- Mg5Te4S (space group I-4m2): AMSET without the carriers' screening of phonons (r2SCAN's bands fitted to HSE06's, with spin-orbit coupling) fraction of electron scattering due to polar phonons in the pure crystal at 900 K 97 %, best-to-worst-axis S²σ ratio at 900 K from AMSET, at the electron concentration that maximizes the best-axis S²σ 220.0, peak n-type thermoelectric power factor S²σ at 900 K along the most favorable axis, from AMSET 4.1 μW/(cm K²), electrical conductivity at an electron concentration of 10¹⁹ cm⁻³ and 900 K (AMSET) 30 S/cm, AMSET carrier mobility at an n-type doping level of 10¹⁹ cm⁻³ and T = 900 K 19 cm2/V·s